DFT results

[SCAN] CaAg5Si (P4/mmm), on the lattice of CaPd5Si: N(E) within ~0.2 eV of EF = 0.339 states/eV per atom
[r2SCAN+rVV10] AuIn5Te8 (P-42m): bulk/shear modulus ratio = 2.02, longitudinal sound velocity = 2.87 km s⁻¹, shear wave velocity = 1.57 km s⁻¹, Debye sound velocity vD = 1.75 km s⁻¹, Debye temperature θD = 160 K, minimum lattice contribution to the thermal conductivity = 0.31 W/mK
[r2SCAN+rVV10] ZnO (P42/mnm): density = 5.53 g cm⁻³, decomposition energy (negative if stable) = 38 meV atom⁻¹, cohesive energy per atom = 3.89 eV atom⁻¹ [experiment: ZnO (P63mc): cohesive energy = 728.18 kJ/mol, or 3.7735 eV per atom (standard enthalpy of atomisation at 298 K); ZnO (hexagonal, P63mc): density = 5606 kg/m³ (293 K)]
[r2SCAN] BaAg6Se4 (I4/mmm): fraction of incident sunlight absorbed by an opaque specimen = 70 %, daylight transmittance of a 10 nm film = 48 %, width of the hyperbolic frequency range = 0.00 eV, interband ε2 averaged over 800–2500 nm = 4.0